Computed values

At the PBEsol level, NiCuAl2 [P-6m2] shows an entropy at 298.15 K of 111.36 J/(mol K).